ZrCl (R-3m)
functional: r2SCAN+rVV10
density ρ: 4.65 g/cm3
energy relative to competing phases: -57 meV/atom
density of states at the Fermi level: 0.23 per eV per atom